Task: estimate the r2SCAN with HSE06 band edges result for a missing oxygen atom in NaRhZrO₄ (space group Imma, #74) (Wyckoff site 8h, x = 0, y = 0.05, z = 0.25) (remark: further charges may be stable).
Answer: emission FWHM at 300 K for hole capture in charge state -1 0.55 eV

Task: estimate the DD-RSH-CAM result for a magnesium atom occupying a gallium lattice site in corundum-type Ga₂O₃.
Answer: free-to-bound emission linewidth at 300 K (electron capture in charge state 0) 0.79 eV

Task: estimate the r2SCAN with HSE06 band edges result for an yttrium atom occupying a strontium lattice site in SrNiF₆ (space group R3̄m, #166) (remark: further charges may be stable).
Answer: emission FWHM at 300 K for hole capture in charge state 0 0.61 eV

Task: estimate the r2SCAN with HSE06 band edges result for a germanium antisite on the titanium site in TiGe₂O₆ (space group C2/c, #15) (remark: further charges may be stable).
Answer: free-to-bound emission linewidth at 300 K (electron capture in charge state +1) 0.73 eV